Computed values

hexagonal SmCsO2 [P63/mmc], holes by r2SCAN + SOC => thermoelectric power at 600 K and a carrier density of 1e+18 cm⁻³ 846 uV/K, thermoelectric power at 600 K and a carrier density of 1e+19 cm⁻³ 647 uV/K, thermoelectric power at 600 K and a carrier density of 1e+20 cm⁻³ 450 uV/K, thermoelectric power at 600 K and a carrier density of 1e+21 cm⁻³ 258 uV/K
orthorhombic Ba3Se2S [Immm], holes by r2SCAN + SOC => thermoelectric power at 600 K and a carrier density of 1e+18 cm⁻³ 692 uV/K, thermoelectric power at 600 K and a carrier density of 1e+19 cm⁻³ 495 uV/K, thermoelectric power at 600 K and a carrier density of 1e+20 cm⁻³ 304 uV/K, thermoelectric power at 600 K and a carrier density of 1e+21 cm⁻³ 140 uV/K
ZnPtO3 [R-3], holes by r2SCAN + SOC => thermoelectric power at 600 K and a carrier density of 1e+18 cm⁻³ 807 uV/K, thermoelectric power at 600 K and a carrier density of 1e+19 cm⁻³ 609 uV/K, thermoelectric power at 600 K and a carrier density of 1e+20 cm⁻³ 411 uV/K, thermoelectric power at 600 K and a carrier density of 1e+21 cm⁻³ 215 uV/K
rhombohedral LaY3B4O12 [R32], holes by r2SCAN + SOC => thermoelectric power at 600 K and a carrier density of 1e+18 cm⁻³ 697 uV/K, thermoelectric power at 600 K and a carrier density of 1e+19 cm⁻³ 499 uV/K, thermoelectric power at 600 K and a carrier density of 1e+20 cm⁻³ 306 uV/K, thermoelectric power at 600 K and a carrier density of 1e+21 cm⁻³ 141 uV/K
monoclinic CoPSe [P21/c], holes by r2SCAN + SOC (remark: The undoped crystal's own electrons and holes change the coefficient by 10 μV/K or more up to 10¹⁹ per cm³ at 600 K and up to 10²⁰ at 900 K, and the second set's often at heavier doping and lower temperature too. Those values hang on the gap, and on giving electrons and holes the same relaxation time. r2SCAN usually makes a gap too narrow. HSE06 gives these bands a gap of 0.92 eV) => thermoelectric power at 600 K and a carrier density of 1e+18 cm⁻³ 160 uV/K, thermoelectric power at 600 K and a carrier density of 1e+19 cm⁻³ 253 uV/K, thermoelectric power at 600 K and a carrier density of 1e+20 cm⁻³ 155 uV/K, thermoelectric power at 600 K and a carrier density of 1e+21 cm⁻³ 43 uV/K
normal spinel TiMg2O4, electrons by HSE06 + SOC (remark: The electrons are so heavy that they may hop rather than move in bands, which the calculation assumes) => thermoelectric power at 600 K and a carrier density of 1e+18 cm⁻³ -903 uV/K, thermoelectric power at 600 K and a carrier density of 1e+19 cm⁻³ -704 uV/K, thermoelectric power at 600 K and a carrier density of 1e+20 cm⁻³ -506 uV/K, thermoelectric power at 600 K and a carrier density of 1e+21 cm⁻³ -309 uV/K
orthorhombic CuYBaTe3 [Cmcm], holes by r2SCAN + SOC (remark: The undoped crystal's own electrons and holes change the coefficient by 10 μV/K or more up to 10¹⁸ per cm³ at 600 K and up to 10¹⁹ at 900 K, and the second set's often at heavier doping and lower temperature too. Those values hang on the gap, and on giving electrons and holes the same relaxation time. r2SCAN usually makes a gap too narrow. HSE06 gives these bands a gap of 0.90 eV) => thermoelectric power at 600 K and a carrier density of 1e+18 cm⁻³ 493 uV/K, thermoelectric power at 600 K and a carrier density of 1e+19 cm⁻³ 315 uV/K, thermoelectric power at 600 K and a carrier density of 1e+20 cm⁻³ 156 uV/K, thermoelectric power at 600 K and a carrier density of 1e+21 cm⁻³ 44 uV/K
tetragonal Nb2MgO6 [P42/mnm], holes by HSE06 + SOC => thermoelectric power at 600 K and a carrier density of 1e+18 cm⁻³ 662 uV/K, thermoelectric power at 600 K and a carrier density of 1e+19 cm⁻³ 464 uV/K, thermoelectric power at 600 K and a carrier density of 1e+20 cm⁻³ 269 uV/K, thermoelectric power at 600 K and a carrier density of 1e+21 cm⁻³ 102 uV/K
rhombohedral ScRbO2 [R-3m], electrons by r2SCAN + SOC => thermoelectric power at 600 K and a carrier density of 1e+18 cm⁻³ -633 uV/K, thermoelectric power at 600 K and a carrier density of 1e+19 cm⁻³ -435 uV/K, thermoelectric power at 600 K and a carrier density of 1e+20 cm⁻³ -242 uV/K, thermoelectric power at 600 K and a carrier density of 1e+21 cm⁻³ -85 uV/K
tetragonal Ba3BN3 [P4/mmm], electrons by r2SCAN + SOC (remark: The undoped crystal's own electrons and holes change the coefficient by 10 μV/K or more up to 10¹⁹ per cm³ at 900 K, and the second set's often at heavier doping and lower temperature too. Those values hang on the gap, and on giving electrons and holes the same relaxation time. r2SCAN usually makes a gap too narrow. HSE06 gives these bands a gap of 1.31 eV) => thermoelectric power at 600 K and a carrier density of 1e+18 cm⁻³ -502 uV/K, thermoelectric power at 600 K and a carrier density of 1e+19 cm⁻³ -309 uV/K, thermoelectric power at 600 K and a carrier density of 1e+20 cm⁻³ -136 uV/K, thermoelectric power at 600 K and a carrier density of 1e+21 cm⁻³ -77 uV/K
monoclinic TiLa4O4Se4 [C2/m], holes by r2SCAN + SOC (remark: The undoped crystal's own electrons and holes change the coefficient by 10 μV/K or more up to 10¹⁸ per cm³ at 600 K and up to 10¹⁹ at 900 K, and the second set's often at heavier doping and lower temperature too. Those values, of which some even have their sign reversed, hang on the gap, and on giving electrons and holes the same relaxation time. r2SCAN usually makes a gap too narrow. HSE06 gives these bands a gap of 1.42 eV) => thermoelectric power at 600 K and a carrier density of 1e+18 cm⁻³ 603 uV/K, thermoelectric power at 600 K and a carrier density of 1e+19 cm⁻³ 506 uV/K, thermoelectric power at 600 K and a carrier density of 1e+20 cm⁻³ 310 uV/K, thermoelectric power at 600 K and a carrier density of 1e+21 cm⁻³ 119 uV/K
cubic perovskite SrSiO3, electrons by HSE06 + SOC => thermoelectric power at 600 K and a carrier density of 1e+18 cm⁻³ -442 uV/K, thermoelectric power at 600 K and a carrier density of 1e+19 cm⁻³ -248 uV/K, thermoelectric power at 600 K and a carrier density of 1e+20 cm⁻³ -90 uV/K